Computed values

crystal & symmetry & system & functional & remark & result \\
\hline
monoclinic Sr6GaRu2O12 & C2/m & - & DFT-r2SCAN & - & volume 14 Å³ per atom \\
film of rhombohedral antimony(0001) on orthorhombic Ru2Si(010) & - & - & r2SCAN+rVV10 & - & work of separation 1.74 J/m²; shortest distance across 2.55 Å; contact potential -0.789 eV \\
tetragonal Ca2Ir4GaSi3 & P-4m2 & - & DFT-r2SCAN & - & states at Fermi level with spin-orbit coupling 0.39 per eV per atom \\
tetragonal LaZn4Ga3 & P4/mmm & - & DFT-r2SCAN & - & absorption of a small sphere in water (400 to 700 nm) 10 μm²/μm³; absorption of a small sphere in water (700 to 1350 nm) 6.6 μm²/μm³ \\
bixbyite In2O3 & Ia-3 & C on O's site next to interstitial H & DFT-HSE06 & C_O–H_i(+7) may not be converged & net spin moment (charge +7) 0 μB \\
MgCd4O5 & P3m1 & - & DFT-r2SCAN & - & electronic permittivity by r2SCAN 6.17 \\
orthorhombic C7H8OS2 & Pca21 & - & DFT-HSE06 & - & calculated least direct gap 3.63 eV; calculated band gap with spin-orbit coupling 3.63 eV \\
triclinic C12H10ClNO2Ru & P-1 & - & r2SCAN+rVV10 & - & shear modulus 6.6 GPa; Young's modulus 17.4 GPa; Poisson ratio 0.31; density 2.09 g/cm³; hydrostatic bulk modulus 15.2 GPa; universal anisotropy index 2.7 \\
orthorhombic Sr2Mo2N5 & Pmm2 & - & DFT-r2SCAN & - & bulk modulus 96 GPa \\
film of monoclinic Gd3BiO3(100) on tetragonal copper indium diselenide (110) & - & - & r2SCAN+rVV10 & - & work of separation 1.10 J/m²; shortest distance across 2.65 Å; interface dipole -1.55 eV \\
tetragonal V8W & I4/mmm & - & DFT-r2SCAN & - & field gradient Vzz (W) -3.27 ×10²¹ V/m²; field gradient's asymmetry (W) 0.63 \\
CaPt2InSn & P21/m & - & DFT-r2SCAN & - & elastic constant (C44) 17.7 GPa; elastic constant (C55) 11.4 GPa; elastic constant (C66) 6.8 GPa; elastic constant (C15) 8.0 GPa; elastic constant (C25) -0.3 GPa; elastic constant (C35) -0.9 GPa \\